Q: What does PBEsol give for Al7NSb6 (I-4m2)?
A: The volume of the conventional unit cell (Z = 2) is 707.4 Å³.

Q: What does r2SCAN give for CsAgTe3 (#15)?
A: The unit cell volume (20 atoms) is 789.8 Å³.

Q: What does HSE06 give for TiAg2In (#99)?
A: The volume of the conventional unit cell is 73.58 Å³ and the number of atoms in the cell is 4.

Task: estimate the HSE06 result for Cd5HgSSe5 (#146).
Answer: conventional cell volume (hexagonal axes) 1025 Å³, number of formula units Z 3 and volume per atom 28.47 Å³

Q: What does r2SCAN give for La4Y5 (#139)?
A: The conventional cell volume (18 atoms) is 643.9 Å³.

Task: estimate the LDA result for RbK2ScCl6 (#148).
Answer: volume of the conventional unit cell (hexagonal axes) 877.2 Å³ and number of formula units Z 3

Q: What does r2SCAN give for ThPb (#149)?
A: The cell volume (Z = 9) is 554.8 Å³.

Q: What does r2SCAN+D3(BJ) give for ZrSe3 (zirconium triselenide) (#11)?
A: The unit cell volume is 191.6 Å³, the number of formula units Z is 2 and the volume per atom is 23.95 Å³.

Q: What does r2SCAN give for Y2PdAu3Al4 (P-4m2)?
A: The unit cell volume is 191.6 Å³ and the number of formula units Z is 1.

Q: What does r2SCAN+D4 give for La2GeI2 (#166)?
A: The unit cell volume (hexagonal axes, 15 atoms) is 572.0 Å³.

Task: estimate the r2SCAN+rVV10 result for Bi2Sb4STe8 (Cm).
Answer: unit cell volume (30 atoms) 979.0 Å³

Task: estimate the MACE-MPA-0 (machine-learned potential) result for Pd6Ge2S (#189) (remark: doubtful: it relaxed to a cell whose proportions differ from the given one's by over 8%).
Answer: cell volume 138.5 Å³ and number of formula units Z 1

Q: What does PBEsol give for Zr5Rh4Co (#123)?
A: The volume of the conventional unit cell is 168.7 Å³, the number of formula units Z is 1 and the volume per atom is 16.87 Å³.

Task: estimate the PBEsol result for Hf6PdGa2 (#189).
Answer: unit cell volume 173.7 Å³ and number of formula units Z 1

Q: What does r2SCAN give for YIrInGa4 (#123)?
A: The conventional cell volume is 132.9 Å³ and the number of formula units Z is 1.

Q: What does PBE give for NdCo10Si2 (P4/nmm)?
A: The unit cell volume (Z = 2) is 319.0 Å³.

Task: estimate the r2SCAN result for Pr2ZnIn (Fm-3m).
Answer: unit cell volume (16 atoms) 447.0 Å³

Task: estimate the r2SCAN result for GdFeSi2 (Cmcm).
Answer: conventional cell volume (Z = 4) 271.5 Å³

Q: What does PBEsol give for Zr3TeSe2 (#155)?
A: The unit cell volume (hexagonal axes, Z = 3) is 373.9 Å³ and the volume per atom is 20.77 Å³.

Task: estimate the rigid-ion Morse (force field) result for ZrGe3O8 (C222).
Answer: unit-cell volume 269.7 Å³ and number of atoms in the cell 24

Task: estimate the PET-OMat-S (machine-learned potential) result for BaCoSnTe4 (#82).
Answer: conventional cell volume 503.1 Å³ and number of atoms in the cell 14

Task: estimate the PBE result for face-centered cubic lithium metal.
Answer: volume of the conventional unit cell (4 atoms) 83.19 Å³

Task: estimate the PBEsol result for PdAuCu2Sn2 (#74).
Answer: conventional cell volume (Z = 4) 411.0 Å³

Q: What does PBEsol give for Sc2InBN4 (#123)?
A: The conventional cell volume is 89.11 Å³ and the number of formula units Z is 1.